Calculated properties

1. YbVO3 in P-1: r2SCAN+U shortest V–O bond length 1.91 angstrom, shortest Yb–O bond length 2.23 angstrom
2. Y8Rh5C12 in C2/m, No. 12: DFT (r2SCAN) minimum C–C interatomic distance 1.29 angstrom, shortest Rh–C bond length 1.95 angstrom, shortest Y–C bond length 2.35 angstrom
3. La2Y3Mg2 in Cmmm: DFT (r2SCAN) minimum La–La interatomic distance 3.24 angstrom, shortest Y–Mg bond length 3.26 angstrom, minimum Y–Y interatomic distance 3.56 angstrom
4. CePtBr6 in C2/m, No. 12: r2SCAN+rVV10 shortest Pt–Br bond length 2.46 angstrom, shortest Ce–Br bond length 2.69 angstrom